Calculated properties

intermetallic BaSr3Ni2 in C2/m, no. 12 was studied in r2SCAN+rVV10, where its unit cell volume equals 916.8 Å³, its number of formula units Z equals 4 and its volume per atom equals 38.20 Å³.
Nb3O (niobium oxide) in R-3c, no. 167 was studied in r2SCAN meta-GGA, where its unit cell volume (hexagonal axes) equals 357.1 Å³ and its number of formula units Z equals 6.
Tb6Br7 (terbium bromide) in C2/m, no. 12 was studied in r2SCAN+rVV10, where its unit cell volume equals 767.0 Å³, its number of atoms in the cell equals 26 and its volume per atom equals 29.50 Å³.
ZrNiSi2 (zirconium nickel silicide) in Cmcm, no. 63 was studied in r2SCAN meta-GGA, where its unit cell volume equals 232.5 Å³, its number of formula units Z equals 4 and its volume per atom equals 14.53 Å³.
Within r2SCAN+rVV10, PbBiO2I (lead bismuth oxyiodide) in C2/m, no. 12 is found to have a unit cell volume of 931.2 Å³, a number of atoms in the cell of 40 and a volume per atom of 23.28 Å³.
FeAuF5 in P-1 was studied in r2SCAN+U, where its unit cell volume (7 atoms) equals 99.75 Å³.
Within r2SCAN meta-GGA, KInS2 (potassium indium sulfide) in R-3m, no. 166 is found to have a unit cell volume (hexagonal axes) of 288.1 Å³ and a number of atoms in the cell of 12.
Within HSE06 hybrid DFT, ordered Cd0.5Hg0.5O in R-3m, no. 166 is found to have a unit cell volume (hexagonal axes) of 199.6 Å³, a number of atoms in the cell of 12 and a volume per atom of 16.63 Å³.
Ac4Cu3AgO4SeS3 in Cm was studied in HSE06 hybrid DFT, where its unit cell volume equals 608.8 Å³, its number of atoms in the cell equals 32 and its volume per atom equals 19.02 Å³.
beta-lithium orthovanadate was studied in r2SCAN meta-GGA, where its unit cell volume equals 168.2 Å³ and its number of atoms in the cell equals 16.
GdAu3Ge (gadolinium gold germanide) in P4/nmm, no. 129 was studied in PBE+U, where its unit cell volume equals 210.7 Å³ and its number of formula units Z equals 2.
B2 cesium bromide was studied in BEEF-vdW, where its unit cell volume (2 atoms) equals 88.66 Å³.
Within SevenNet-l3i5 (machine-learned potential), BaSrCa2Bi2O in I4mm, no. 107 is found to have a unit cell volume of 431.5 Å³ and a number of formula units Z of 2.
Within DFT (PBE), intermetallic RuRh in R-3m, no. 166 is found to have a unit cell volume (hexagonal axes, Z = 3) of 83.54 Å³.
UCr5P3 in P21/m was studied in r2SCAN meta-GGA, where its unit cell volume equals 257.4 Å³ and its number of formula units Z equals 2.
K2WO4 (potassium tungstate) in C2/m, no. 12 was studied in vdW-DF2, where its unit cell volume equals 537.3 Å³ and its number of atoms in the cell equals 28.
Within HSE06 hybrid DFT, cubic copper nitride is found to have a unit cell volume (Z = 1) of 55.72 Å³.
Mg4ZnO5 (magnesium zinc oxide) in Immm, no. 71 was studied in SevenNet-l3i5 (machine-learned potential), where its unit cell volume equals 195.1 Å³ and its number of formula units Z equals 2.
Within r2SCAN meta-GGA, LaIrCoSi2 in I-4m2 is found to have a unit cell volume (Z = 2) of 169.2 Å³.
intermetallic Nb2Ru7Co in P3m1, no. 156 was studied in DFT (PBEsol), where its unit cell volume (Z = 1) equals 138.5 Å³ and its volume per atom equals 13.85 Å³.
intermetallic Zr4Co3Rh3Ni6 in Fmmm, no. 69 was studied in PET-OMat-S (machine-learned potential), where its unit cell volume equals 878.8 Å³, its number of atoms in the cell equals 64 and its volume per atom equals 13.73 Å³.
Within DFT (PBEsol), epsilon-manganese is found to have a unit cell volume of 20.63 Å³ and a number of atoms in the cell of 2.
PbGeSSe in Pmn2_1, no. 31 was studied in PET-OMAD-S (machine-learned potential), where its unit cell volume equals 192.6 Å³, its number of formula units Z equals 2 and its volume per atom equals 24.07 Å³.
CuVO2(OH)2 in C2/c, no. 15 was studied in r2SCAN+rVV10, where its unit cell volume equals 291.8 Å³ and its number of atoms in the cell equals 32.